We ran r²SCAN+SOC on holes in BaGaAlS4 (P4/nbm) and found that its thermopower S with 1e+18 carriers/cm³ at 600 K is 692 μV/K, its thermopower S with 1e+19 carriers/cm³ at 600 K is 494 μV/K, its thermopower S with 1e+20 carriers/cm³ at 600 K is 300 μV/K and its thermopower S with 1e+21 carriers/cm³ at 600 K is 122 μV/K.
We ran HSE06+SOC on positive charge carriers (holes) in Ca<sub>2</sub>VN<sub>3</sub> (calcium vanadium nitride) (C2/c) and found that its thermopower S with 1e+18 carriers/cm³ at 600 K is 724 μV/K, its thermopower S with 1e+19 carriers/cm³ at 600 K is 526 μV/K, its thermopower S with 1e+20 carriers/cm³ at 600 K is 330 μV/K and its thermopower S with 1e+21 carriers/cm³ at 600 K is 142 μV/K.
When electrons as charge carriers in MgZrN<sub>2</sub> (magnesium zirconium nitride) (R-3m) is calculated with HSE06+SOC, the thermopower S with 1e+18 carriers/cm³ at 600 K is -579 μV/K, the thermopower S with 1e+19 carriers/cm³ at 600 K is -382 μV/K, the thermopower S with 1e+20 carriers/cm³ at 600 K is -194 μV/K and the thermopower S with 1e+21 carriers/cm³ at 600 K is -61 μV/K.
We ran r²SCAN+SOC on positive charge carriers (holes) in AuCu<sub>2</sub>SbS<sub>4</sub> (I-42m) (remark: The undoped crystal's own electrons and holes change the coefficient by 10 μV/K or more up to 10²⁰ per cm³ at 300 K, up to 10²⁰ at 600 K and up to 10²¹ at 900 K, and the second set's often at heavier doping and lower temperature too. Those values hang on the overlap, and on giving electrons and holes the same relaxation time. r2SCAN can close a real gap. HSE06 gives these bands a gap of 0.34 eV) and found that its thermopower S with 1e+18 carriers/cm³ at 600 K is 8 μV/K, its thermopower S with 1e+19 carriers/cm³ at 600 K is 15 μV/K, its thermopower S with 1e+20 carriers/cm³ at 600 K is 74 μV/K and its thermopower S with 1e+21 carriers/cm³ at 600 K is 112 μV/K.
We ran r²SCAN+SOC on electrons as charge carriers in BiF<sub>5</sub> (bismuth fluoride) (I4/m) and found that its thermopower S with 1e+18 carriers/cm³ at 600 K is -579 μV/K, its thermopower S with 1e+19 carriers/cm³ at 600 K is -382 μV/K, its thermopower S with 1e+20 carriers/cm³ at 600 K is -195 μV/K and its thermopower S with 1e+21 carriers/cm³ at 600 K is -65 μV/K.
We ran r²SCAN+SOC on electrons as charge carriers in BaPdP<sub>2</sub>O<sub>8</sub> (C2/m) (remark: The undoped crystal's own electrons and holes change the coefficient by 10 μV/K or more up to 10¹⁸ per cm³ at 900 K, and the second set's often at heavier doping and lower temperature too. Those values hang on the gap, and on giving electrons and holes the same relaxation time. r2SCAN usually makes a gap too narrow. HSE06 gives these bands a gap of 2.62 eV) and found that its thermopower S with 1e+18 carriers/cm³ at 600 K is -756 μV/K, its thermopower S with 1e+19 carriers/cm³ at 600 K is -557 μV/K, its thermopower S with 1e+20 carriers/cm³ at 600 K is -359 μV/K and its thermopower S with 1e+21 carriers/cm³ at 600 K is -165 μV/K.
When positive charge carriers (holes) in monoclinic Nb<sub>2</sub>SrO<sub>6</sub> is calculated with HSE06+SOC (remark: The holes are so heavy that they may hop rather than move in bands, which the calculation assumes), the thermopower S with 1e+18 carriers/cm³ at 600 K is 822 μV/K, the thermopower S with 1e+19 carriers/cm³ at 600 K is 623 μV/K, the thermopower S with 1e+20 carriers/cm³ at 600 K is 425 μV/K and the thermopower S with 1e+21 carriers/cm³ at 600 K is 226 μV/K.
When electrons as charge carriers in β-MoMgO<sub>4</sub> is calculated with r²SCAN+SOC, the thermopower S with 1e+18 carriers/cm³ at 600 K is -766 μV/K, the thermopower S with 1e+19 carriers/cm³ at 600 K is -567 μV/K, the thermopower S with 1e+20 carriers/cm³ at 600 K is -370 μV/K and the thermopower S with 1e+21 carriers/cm³ at 600 K is -180 μV/K.
We ran HSE on electrons as charge carriers in Tb-Ag-Pb compound TbAgPb (P6<sub>3</sub>mc) and found that its thermopower S with 1e+18 carriers/cm³ at 600 K is -22 μV/K, its thermopower S with 1e+19 carriers/cm³ at 600 K is -22 μV/K, its thermopower S with 1e+20 carriers/cm³ at 600 K is -23 μV/K and its thermopower S with 1e+21 carriers/cm³ at 600 K is -24 μV/K.
We ran r²SCAN+SOC on electrons in MoS2 (P-6m2) and found that its thermopower S with 1e+18 carriers/cm³ at 600 K is -714 μV/K, its thermopower S with 1e+19 carriers/cm³ at 600 K is -516 μV/K, its thermopower S with 1e+20 carriers/cm³ at 600 K is -320 μV/K and its thermopower S with 1e+21 carriers/cm³ at 600 K is -145 μV/K.
We ran r²SCAN+SOC on electrons as charge carriers in Sr-Al-Sn compound Sr<sub>3</sub>Al<sub>2</sub>Sn<sub>2</sub> (Immm) (remark: The undoped crystal's own electrons and holes change the coefficient by 10 μV/K or more up to 10²¹ per cm³ at 300 K, up to 10²¹ at 600 K and up to 10²¹ at 900 K, and the second set's often at heavier doping and lower temperature too. Those values hang on the overlap, and on giving electrons and holes the same relaxation time. r2SCAN can close a real gap. HSE06 gives these bands no gap) and found that its thermopower S with 1e+18 carriers/cm³ at 600 K is -6 μV/K, its thermopower S with 1e+19 carriers/cm³ at 600 K is -6 μV/K, its thermopower S with 1e+20 carriers/cm³ at 600 K is -5 μV/K and its thermopower S with 1e+21 carriers/cm³ at 600 K is -3 μV/K.
We ran r²SCAN+SOC on electrons as charge carriers in double perovskite NbYSr<sub>2</sub>O<sub>6</sub> and found that its thermopower S with 1e+18 carriers/cm³ at 600 K is -706 μV/K, its thermopower S with 1e+19 carriers/cm³ at 600 K is -509 μV/K, its thermopower S with 1e+20 carriers/cm³ at 600 K is -321 μV/K and its thermopower S with 1e+21 carriers/cm³ at 600 K is -156 μV/K.
When positive charge carriers (holes) in diopside (MgCaSi<sub>2</sub>O<sub>6</sub>) (C2/c) is calculated with r²SCAN+SOC, the thermopower S with 1e+18 carriers/cm³ at 600 K is 790 μV/K, the thermopower S with 1e+19 carriers/cm³ at 600 K is 592 μV/K, the thermopower S with 1e+20 carriers/cm³ at 600 K is 394 μV/K and the thermopower S with 1e+21 carriers/cm³ at 600 K is 201 μV/K.
When positive charge carriers (holes) in K<sub>3</sub>SiTe<sub>3</sub> (C2/m) is calculated with HSE06+SOC, the thermopower S with 1e+18 carriers/cm³ at 600 K is 607 μV/K, the thermopower S with 1e+19 carriers/cm³ at 600 K is 410 μV/K, the thermopower S with 1e+20 carriers/cm³ at 600 K is 222 μV/K and the thermopower S with 1e+21 carriers/cm³ at 600 K is 73 μV/K.
We ran r²SCAN+SOC on positive charge carriers (holes) in Li<sub>5</sub>NBr<sub>2</sub> (Immm) (remark: The holes are so heavy that they may hop rather than move in bands, which the calculation assumes) and found that its thermopower S with 1e+18 carriers/cm³ at 600 K is 857 μV/K, its thermopower S with 1e+19 carriers/cm³ at 600 K is 659 μV/K, its thermopower S with 1e+20 carriers/cm³ at 600 K is 460 μV/K and its thermopower S with 1e+21 carriers/cm³ at 600 K is 262 μV/K.
We ran r²SCAN+SOC on electrons in CsSb(PO4)2 (P-3) and found that its thermopower S with 1e+18 carriers/cm³ at 600 K is -601 μV/K, its thermopower S with 1e+19 carriers/cm³ at 600 K is -403 μV/K, its thermopower S with 1e+20 carriers/cm³ at 600 K is -213 μV/K and its thermopower S with 1e+21 carriers/cm³ at 600 K is -52 μV/K.
We ran r²SCAN+SOC on electrons as charge carriers in α-NaAsF<sub>6</sub> and found that its thermopower S with 1e+18 carriers/cm³ at 600 K is -578 μV/K, its thermopower S with 1e+19 carriers/cm³ at 600 K is -381 μV/K, its thermopower S with 1e+20 carriers/cm³ at 600 K is -193 μV/K and its thermopower S with 1e+21 carriers/cm³ at 600 K is -59 μV/K.
We ran HSE06+SOC on holes in akimotoite (MgSiO3) (R-3) and found that its thermopower S with 1e+18 carriers/cm³ at 600 K is 866 μV/K, its thermopower S with 1e+19 carriers/cm³ at 600 K is 668 μV/K, its thermopower S with 1e+20 carriers/cm³ at 600 K is 470 μV/K and its thermopower S with 1e+21 carriers/cm³ at 600 K is 274 μV/K.
We ran HSE06+SOC on electrons as charge carriers in InZn<sub>2</sub>AsO<sub>6</sub> (C2/c) and found that its thermopower S with 1e+18 carriers/cm³ at 600 K is -411 μV/K, its thermopower S with 1e+19 carriers/cm³ at 600 K is -220 μV/K and its thermopower S with 1e+20 carriers/cm³ at 600 K is -74 μV/K.
When holes in AgAsSeO6 (P312) is calculated with r²SCAN+SOC (remark: The undoped crystal's own electrons and holes change the coefficient by 10 μV/K or more up to 10¹⁸ per cm³ at 600 K and up to 10¹⁹ at 900 K, and the second set's often at heavier doping and lower temperature too. Those values, of which some even have their sign reversed, hang on the gap, and on giving electrons and holes the same relaxation time. r2SCAN usually makes a gap too narrow. HSE06 gives these bands a gap of 1.97 eV), the thermopower S with 1e+18 carriers/cm³ at 600 K is 664 μV/K, the thermopower S with 1e+19 carriers/cm³ at 600 K is 618 μV/K, the thermopower S with 1e+20 carriers/cm³ at 600 K is 422 μV/K and the thermopower S with 1e+21 carriers/cm³ at 600 K is 225 μV/K.
We ran HSE06+SOC on holes in PdGa (P213) and found that its thermopower S with 1e+18 carriers/cm³ at 600 K is 16 μV/K, its thermopower S with 1e+19 carriers/cm³ at 600 K is 16 μV/K, its thermopower S with 1e+20 carriers/cm³ at 600 K is 16 μV/K and its thermopower S with 1e+21 carriers/cm³ at 600 K is 17 μV/K.
We ran HSE06+SOC on positive charge carriers (holes) in K<sub>2</sub>NiAs<sub>2</sub> (potassium nickel arsenide) (Cmcm) and found that its thermopower S with 1e+18 carriers/cm³ at 600 K is 731 μV/K, its thermopower S with 1e+19 carriers/cm³ at 600 K is 532 μV/K, its thermopower S with 1e+20 carriers/cm³ at 600 K is 332 μV/K and its thermopower S with 1e+21 carriers/cm³ at 600 K is 122 μV/K.
When electrons as charge carriers in Ba<sub>4</sub>ZrN<sub>4</sub> (barium zirconium nitride) (P-1) is calculated with r²SCAN+SOC, the thermopower S with 1e+18 carriers/cm³ at 600 K is -598 μV/K, the thermopower S with 1e+19 carriers/cm³ at 600 K is -401 μV/K, the thermopower S with 1e+20 carriers/cm³ at 600 K is -211 μV/K and the thermopower S with 1e+21 carriers/cm³ at 600 K is -69 μV/K.
We ran HSE06+SOC on holes in YTeO3(NO3) (Cmce) and found that its thermopower S with 1e+18 carriers/cm³ at 600 K is 712 μV/K, its thermopower S with 1e+19 carriers/cm³ at 600 K is 513 μV/K, its thermopower S with 1e+20 carriers/cm³ at 600 K is 316 μV/K and its thermopower S with 1e+21 carriers/cm³ at 600 K is 131 μV/K.